First-principles data

PBEsol predicts that InNi8Ca3 in R3m, no. 160 has a calculated band gap of 0.00 eV.
HSE06 predicts that YLa3O in Pm-3m, no. 221 has a calculated band gap of 0.00 eV.